DFT results

According to DFT (r2SCAN), NiPt2O6 [P-31m, trigonal] has a magnetization of 0.49 T and a Fermi-level spin polarization of -99 %.

At the DFT (r2SCAN) level, CoRuS4 [P21/c, monoclinic] shows a magnetization of 0.13 T and a Fermi-level spin polarization of 100 %.

At the DFT (r2SCAN) level, MnFeIr6 [P4/mmm, tetragonal] shows a magnetization of 0.075 T and a Fermi-level spin polarization of -23 %.

At the r²SCAN+U level, FeTi2(PO4)3 [R-3c] shows a magnetization of 0.26 T.